Calculated properties

| Formula | Space group | Case | Functional | Remark | Result |
|---|---|---|---|---|---|
| tetragonal CdBeS2 | I-42d | Li_Cd, at the chemical potential limit most favorable to the defect | r2SCAN with HSE06 band edges | - | formation energy with Fermi level in mid gap -0.22 eV |
| triclinic KNpSn2Cl8 | P-1 | - | DFT-HSE06 | - | calculated band gap 3.3 eV |
| monoclinic Ba2Y2O5 | C2/m | Ba_Y | DD-RSH-CAM | further charges may be stable | transition level above valence band (0/-1) 2.13 eV; transition level below conduction band (0/-1) 3.58 eV |
| orthorhombic ScIrPtZn | Pmmm | - | DFT-r2SCAN | - | electrons per atom (filled shells, Sc 3d) 2.0; band centre from the Fermi level (filled shells, Sc 3d) -3.34 eV; electrons per atom (filled shells, Ir 5d) 8.3; band centre from the Fermi level (filled shells, Ir 5d) -2.73 eV; electrons per atom (filled shells, Pt 5d) 9.1; band centre from the Fermi level (filled shells, Pt 5d) -3.86 eV |
| monoclinic Mo19O48 | P2 | - | r2SCAN+U | - | volume 18 Å³ per atom |
| La2HgI6 | P-31m | - | r2SCAN+rVV10 | - | energy above hull 137 meV/atom; cohesive energy 3.43 eV/atom; density 4.68 g/cm³; formation energy with spin-orbit coupling -1.416 eV/atom |
| orthorhombic Ca5Sn2As6 | Pbam | Sb_Sn | r2SCAN+rVV10 with HSE06 band edges | - | transition level above valence band (+1/0) 0.50 eV; transition level below conduction band (+1/0) 0.30 eV; transition level above valence band (0/-1) 0.73 eV; transition level below conduction band (0/-1) 0.07 eV |
| Mg2Ag5Cd5 | C2/m | - | DFT-r2SCAN | - | energy of formation -0.1 eV per atom |